Computed values

With DFT-PBEsol, we obtain for ordered Sn0.125Ge0.25Si0.625 (P3m1) a cell volume (8 atoms) of 178.0 Å³ and a volume per atom of 22.25 Å³.

With PET-OMat-S (machine-learned potential), we obtain for In4GaN5 (Imm2) a cell volume of 303.2 Å³ and a number of formula units Z of 2.

Calculations on MgPdPt (Pnma) with DFT-r2SCAN yield a cell volume (Z = 4) of 186.2 Å³.

Calculations on Cu3Se2 (R32) with DFT-r2SCAN yield a cell volume (hexagonal axes, Z = 3) of 252.1 Å³.

Calculations on PtTiN2 (R-3m) with DFT-r2SCAN yield a cell volume (hexagonal axes, 12 atoms) of 126.4 Å³ and a volume per atom of 10.53 Å³.

With DFT (LDA), we obtain for InScZnO4 (R3m) a cell volume (hexagonal axes) of 257.7 Å³ and a number of formula units Z of 3.

Calculations on CeCoSiGe2 (I4mm) with DFT-r2SCAN yield a cell volume of 171.7 Å³ and a number of formula units Z of 2.

Calculations on BST50 (Imm2) with DFT-PBEsol yield a cell volume of 246.0 Å³ and a number of atoms in the cell of 20.